DFT-r2SCAN run on Pd8Ga2S (C2/m) finished: resistivity times mean free path along worst axis = 27.7 ×10⁻¹⁶ Ω m²
r2SCAN+rVV10 run on Fm3̄m CaF₂ (110) covered by Pm3̄m PrCd (110) (remark: this method failed a lab check: work of separation) finished: work of separation = 1.22 J/m²
PBE0 run on alpha-quartz silicon dioxide, Liᵢ-C_O associate finished: transition level above valence band (0/-1) = 4.73 eV
B3LYP run on orthorhombic Mn₃B₄ (Immm) finished: energy of formation = -0.12 eV/atom; vs measured: formation enthalpy -236.4 kJ/mol (orthorhombic, 298 K)